We ran r2SCAN+rVV10 on ULa2Rb3Te6 [C2/m, monoclinic] and found that its computed least direct gap is 0.55 eV. When PdNaBr4 [P21/c, monoclinic] is calculated with r2SCAN+rVV10, the energy of formation is -0.80 eV/atom. We ran r²SCAN on NaPb$_{2}$IO$_{6}$ [Fm-3m] and found that its mean Bader charge (Na) is 0.88 e, its mean Bader charge (Pb) is 1.47 e, its mean Bader charge (I) is 3.67 e and its mean Bader charge (O) is -1.25 e. We ran PBEsol on Hg6Se4TeS [Cm] and found that its volume is 29.1 Å³/atom. When Sc$_{2}$Mg$_{3}$Ag$_{2}$ intermetallic [C2/m] is calculated with r²SCAN, the wavelength (dip in reflectance) is 420 nm and the reflectance (dip in reflectance) is 46 %. We ran r²SCAN on Ba7Al10 [R-3m] and found that its net moment is 0.04 μB/atom. We ran r²SCAN on Ba$_{3}$Mg$_{7}$Al$_{2}$ intermetallic [R-3m] and found that its interband ε2 (0.5 eV) is 95, its interband ε2 (0.75 eV) is 64, its interband ε2 (1 eV) is 37, its interband ε2 (1.25 eV) is 25, its interband ε2 (1.5 eV) is 21 and its interband ε2 (2 eV) is 16. When CaPd$_{6}$Ag$_{6}$ intermetallic [Immm] is calculated with r²SCAN, the states at the Fermi level per eV per atom of its element (Ca 3d) is 0.14, the states at the Fermi level per eV per atom of its element (Pd 4d) is 0.41 and the states at the Fermi level per eV per atom of its element (Ag 4d) is 0.041. When germanium monosulfide (GeS) [P6$_{3}$mc] (T = 600 K) is calculated with r2SCAN+rVV10, the median speed (heat carriers along the best direction) is 2.0 km/s and the median lifetime (heat carriers along the best direction) is 2.2 ps. We ran r²SCAN on the calcium vanadium hydride Ca$_{2}$VH$_{6}$ [Fm-3m] and found that its Curie Weiss temperature is -128 K. We ran HSE06 on huntite-type gadolinium iron borate and found that its sizes of the largest moments within atomic spheres (Gd) is 6.91 μB and its sizes of the largest moments within atomic spheres (Fe) is 4.08 μB. When C$_{13}$H$_{14}$ClN$_{5}$ [P-1] is calculated with r2SCAN+rVV10, the energy above hull is 270 meV/atom, the cohesive energy is 4.80 eV/atom and the density is 1.55 g/cm³. When ErNiBC [P4/nmm] is calculated with r²SCAN, the unscreened plasma energy of free electrons is 3.53 eV, the lowest plasmon is 18.53 eV, the sunlight absorbed by an opaque piece is 50 %, the daylight through a 10 nm film is 27 %, the width of hyperbolic range is 0.00 eV and the mean interband ε2 from 800 to 2500 nm is 19. We ran r2SCAN+rVV10 on C$_{8}$H$_{8}$Br$_{2}$N$_{2}$OSTe [P-1] and found that its electrons per atom (filled shells, C 2p) is 2.8, its band centre from the valence band top (filled shells, C 2p) is -5.44 eV, its electrons per atom (filled shells, H 1s) is 0.6, its band centre from the valence band top (filled shells, H 1s) is -5.92 eV, its electrons per atom (filled shells, O 2p) is 4.8 and its band centre from the valence band top (filled shells, O 2p) is -3.26 eV. We ran r²SCAN on Pt substituting for Rh (next to 1 P) in Rh$_{2}$Ni$_{2}$AsP [P4mm] (1 in every 8 substituted) and found that its substitution energy is 0.87 eV. When the yttrium hafnium zirconium phosphide YHfZr$_{2}$P$_{4}$ [P2/m] is calculated with r²SCAN, the states at the Fermi level per eV per atom of its element (Y 4d) is 0.27, the states at the Fermi level per eV per atom of its element (Hf 5d) is 0.55, the states at the Fermi level per eV per atom of its element (Zr 4d) is 0.82 and the states at the Fermi level per eV per atom of its element (P 3p) is 0.12. We ran r2SCAN+U on orthorhombic perovskite ytterbium chromite and found that its distance to the next valence band of its spin is 0.00 eV. When the lanthanum rhodium selenide LaRhSe$_{3}$ [Pnma] is calculated with strained cells' stresses (r2SCAN+rVV10), the longitudinal modulus, as AMSET was given it is 146 GPa. We ran r²SCAN on Sc$_{6}$HfZr$_{2}$ intermetallic [C2/m] and found that its mean Bader charge (Hf) is -1.64 e and its mean Bader charge (Zr) is -1.07 e. We ran r²SCAN on Zr$_{2}$FeIr$_{3}$ intermetallic [R-3m] and found that its field gradient Vzz (Zr) is 1.51 ×10²¹ V/m², its field gradient's asymmetry (Zr) is 0.30, its quadrupole coupling size (Zr) is 6.41 MHz, its highest NQR line (Zr) is 1.89 MHz, its field gradient Vzz (Fe) is -5.45 ×10²¹ V/m² and its field gradient's asymmetry (Fe) is 0.14. We ran PBEsol on indium(I) sulfide (In$_{2}$S) [Cmcm] and found that its volume is 23.9 Å³/atom. When C16H14K2N6O5 [C2] is calculated with r2SCAN+rVV10 and r2SCAN, the mean longitudinal polar phonon is 29 meV. We ran r²SCAN on Y3MoC3 [Cmcm] and found that its net moment is 0.07 μB/atom. When the niobium selenide Nb$_{2}$Se [P4/nmm] (biaxial ε$_{∥}$ = +2%, (001) plane) is calculated with HSE06+D3(BJ), the density of states within about 0.2 eV of the Fermi level is 0.408 states/eV per atom, the energy relative to the unstrained cell is 16.63 meV/atom and the mean in-plane stress, positive in tension is 7.796 GPa.